Calculations on a (001)-oriented surface of monoclinic K2Mg2TeO6 in C2/m with DFT (r2SCAN) yield a surface ionization energy of 2.06 eV. Calculations on a (310)-oriented surface of orthorhombic Sr2DyCu2GaO7 in Ima2 (top layer Cu, then Ga, from the bulk band edges) with DFT (r2SCAN) (remark: 4f levels left out) yield a surface ionization energy of 4.37 eV. With r2SCAN+U, we obtain for the (10-2) surface of Na4Fe2O5 in P21/c (ending in O over Na, from the bulk band edges) a surface ionization energy of 4.94 eV. Calculations on a (11-20)-oriented surface of rhombohedral Mg3Ga2S6 in R3 (top layer Ga2S3, then S, from the bulk band edges) with DFT (r2SCAN) yield a surface ionization energy of 6.59 eV. With DFT (r2SCAN), we obtain for the (210) surface of Mg3CdS4 in P-43m (ending in half a plane of Mg over 2 S, from the bulk band edges) a surface ionization energy of 6.58 eV. With r2SCAN+rVV10, we obtain for a (001)-oriented surface of tetragonal MgHgCd2S4 in I-42m (top layer a half layer of Cd, then 2 S, from the bulk band edges) a surface ionization energy of 5.91 eV. With DFT (r2SCAN), we obtain for a (100)-oriented surface of monoclinic LaYS3 in P21/m (top layer S, then Y (out of YS), S (out of YS) and LaS, from the bulk band edges) a surface ionization energy of 5.48 eV. With hybrid DFT (HSE06), we obtain for a (101)-oriented surface of orthorhombic HoCuS2 in Pnma (top layer S, then Cu, from the bulk band edges) (remark: 4f levels left out) a surface ionization energy of 6.11 eV. With hybrid DFT (HSE06), we obtain for a (100)-oriented surface of quadruple perovskite LaCu3Fe4O12 (top layer a half layer of Fe, then 2 O, from the bulk band edges) a surface ionization energy of 7.25 eV. With hybrid DFT (HSE06), we obtain for a (110)-oriented surface of tetragonal AlN in P42/mnm (top layer a half layer of Al2N2, then AlN, from the bulk band edges) a surface ionization energy of 6.65 eV. Experimentally, AlN (P63mc) has a surface ionisation energy of 9.5 eV (air-exposed epitaxial film, unchanged after sputter and anneal, synchrotron ARUPS). With r2SCAN+rVV10, we obtain for a (101)-oriented surface of triclinic C10H4O4Pb in P-1 (top layer O, then O and C, from the bulk band edges) a surface ionization energy of 6.91 eV. Calculations on a (010)-oriented surface of anorpiment (As2S3) (top layer S, then S and As, from the bulk band edges) with r2SCAN+rVV10 yield a surface ionization energy of 6.09 eV. Calculations on the (101) surface of TiSn2O6 in P42/mnm (ending in O over SnO, from the bulk band edges) with hybrid DFT (HSE06) yield a surface ionization energy of 8.15 eV. Calculations on the (001) surface of Ba5SrMg2Si4O16 in P2 with DFT (r2SCAN) yield a surface ionization energy of 5.30 eV. With GAM, we obtain for a (11-20)-oriented surface of rhombohedral CdCN2 in R-3m (15.9 Å slab) a surface ionization energy of 4.87 eV. Calculations on a (100)-oriented surface of stannite-type Cu2CdSiTe4 (12.2 Å slab) with hybrid DFT (HSE06) yield a surface ionization energy of 5.72 eV. Calculations on a (110)-oriented surface of tetragonal CaCuAs in I41md (7.2 Å slab) with DFT (r2SCAN) yield a surface ionization energy of 4.07 eV. Calculations on a (0001)-oriented surface of rhombohedral SrNi2(AsO4)2 in R-3 with r2SCAN+U yield a surface ionization energy of 5.78 eV. Calculations on a (010)-oriented surface of monoclinic Ca2ScTaO6 in P21/m (top layer 2 O, then ScTa, from the bulk band edges) with DFT (r2SCAN) yield a surface ionization energy of 6.35 eV. Calculations on the (001) surface of Li8Bi2PdO10 in C2/m (ending in Li over O, from the bulk band edges) with DFT (r2SCAN) yield a surface ionization energy of 5.51 eV. With hybrid DFT (HSE06), we obtain for a (201)-oriented surface of orthorhombic CaV3O7 in Pnma (top layer O (out of VO), then O, CaO2, CaVO2, V (out of VO) and 2 O, from the bulk band edges) a surface ionization energy of 6.68 eV. With DFT (r2SCAN), we obtain for a (010)-oriented surface of monoclinic LaO2 in C2/m (4.1 Å slab) a surface ionization energy of 4.29 eV. Calculations on a (001)-oriented surface of triclinic BaP8 in P-1 (top layer P, then P and BaP, from the bulk band edges) with hybrid DFT (HSE06) yield a surface ionization energy of 4.96 eV. With DFT (r2SCAN), we obtain for a (110)-oriented surface of tetragonal InAlBi2 in I-42d a surface ionization energy of 4.39 eV. With DFT (r2SCAN), we obtain for a (01-12)-oriented surface of rhombohedral LuAuS2 in R-3m a surface ionization energy of 5.91 eV. Calculations on a (110)-oriented surface of monoclinic Gd3Y13O24 in C2 (top layer Y, then GdY2O6, from the bulk band edges) with DFT (r2SCAN) yield a surface ionization energy of 4.95 eV. Calculations on a (11-20)-oriented surface of rhombohedral Li2(BH4)(NH2) in R-3 (top layer H, then 2 H and Li, from the bulk band edges) with hybrid DFT (HSE06) yield a surface ionization energy of 6.59 eV. Calculations on a (010)-oriented surface of monazite-type LaAsO4 in P21/c (top layer a half layer of O, then O, from the bulk band edges) with DFT (r2SCAN) yield a surface ionization energy of 7.56 eV. With DFT (r2SCAN), we obtain for a (10-1)-oriented surface of monoclinic Sr2Cu2HfS5 in C2/m (top layer Cu, then S, from the bulk band edges) a surface ionization energy of 4.65 eV. Calculations on a (101)-oriented surface of tetragonal BaMn2Bi2 in I4/mmm (top layer Bi, then Mn, from the bulk band edges) with r2SCAN+rVV10 yield a surface ionization energy of 4.41 eV. Calculations on a (20-1)-oriented surface of monoclinic GeO2 in C2/m with DFT (r2SCAN) yield a surface ionization energy of 8.88 eV. With r2SCAN+rVV10, we obtain for a (10-11)-oriented surface of hexagonal antiperovskite Ba3SbN in P63/mmc (top layer a half layer of N, then 2 Ba, from the bulk band edges) a surface ionization energy of 2.42 eV.